DFT results

## cubic perovskite AgNbO$_{3}$
r2SCAN shifted to the HSE06 gap results
direct absorption edge (α = 10 μm⁻¹): 3.26 eV
α at 589 nm (direct transitions only): 0.00 per μm
ideal solar cell efficiency for a 0.5 μm thick absorber with direct absorption only: 3.8 %

## KPF$_{6}$ in Fm$\bar{3}$m
r2SCAN shifted to the HSE06 gap results
direct absorption edge (α = 10 μm⁻¹): 11.00 eV
α at 589 nm (direct transitions only): 0.00 per μm
ideal solar cell efficiency for a 0.5 μm thick absorber with direct absorption only: 0.0 %

## BaSr$_{3}$F$_{8}$ (barium strontium fluoride) in Pm$\bar{3}$m
r2SCAN shifted to the HSE06 gap results
direct absorption edge (α = 10 μm⁻¹): 9.59 eV
α at 589 nm (direct transitions only): 0.00 per μm
ideal solar cell efficiency for a 0.5 μm thick absorber with direct absorption only: 0.0 %

## SrTcO3 in Pm-3m
r2SCAN shifted to the HSE06 gap results
direct absorption edge (α = 10 μm⁻¹): 3.36 eV
α at 589 nm (direct transitions only): 0.00 per μm
ideal solar cell efficiency for a 0.5 μm thick absorber with direct absorption only: 2.6 %

## LiBa$_{4}$U$_{3}$O$_{12}$ (lithium barium uranium oxide) in Im$\bar{3}$m
r2SCAN+U shifted to the HSE06 gap results
direct absorption edge (α = 10 μm⁻¹): 5.77 eV
α at 589 nm (direct transitions only): 0.00 per μm
ideal solar cell efficiency for a 0.5 μm thick absorber with direct absorption only: 0.0 %

## cubic ZrW$_{2}$O$_{8}$ in P2$_{1}$3
r2SCAN shifted to the HSE06 gap results
direct absorption edge (α = 10 μm⁻¹): 5.30 eV
α at 589 nm (direct transitions only): 0.00 per μm
ideal solar cell efficiency for a 0.5 μm thick absorber with direct absorption only: 0.0 %

## RbAgMnCl$_{5}$ (rubidium silver manganese chloride) in C2/c
r2SCAN+U+rVV10 shifted to the HSE06 gap results
direct absorption edge (α = 10 μm⁻¹): 1.16 eV
ideal solar cell efficiency for a 0.5 μm thick absorber with direct absorption only: 32.6 %

## KLiBaZnF$_{6}$ in F$\bar{4}$3m
r2SCAN shifted to the HSE06 gap results
direct absorption edge (α = 10 μm⁻¹): 9.77 eV
α at 589 nm (direct transitions only): 0.00 per μm
ideal solar cell efficiency for a 0.5 μm thick absorber with direct absorption only: 0.0 %

## Cs2SeBr2F4 in I4/mmm
r2SCAN+rVV10 shifted to the HSE06 gap results
direct absorption edge (α = 10 μm⁻¹): 2.27 eV
α at 589 nm (direct transitions only): 0.00 per μm
ideal solar cell efficiency for a 0.5 μm thick absorber with direct absorption only: 17.1 %

## CsAt$_{2}$ in I4/mmm
r2SCAN shifted to the HSE06 gap + spin-orbit coupling results
direct absorption edge (α = 10 μm⁻¹): 1.44 eV
ideal solar cell efficiency for a 0.5 μm thick absorber with direct absorption only: 32.5 %

## Fr$_{2}$AgIrF$_{6}$ (francium silver iridium fluoride) in Fm$\bar{3}$m
r2SCAN shifted to the HSE06 gap + spin-orbit coupling results
direct absorption edge (α = 10 μm⁻¹): 5.60 eV
α at 589 nm (direct transitions only): 0.00 per μm
ideal solar cell efficiency for a 0.5 μm thick absorber with direct absorption only: 0.2 %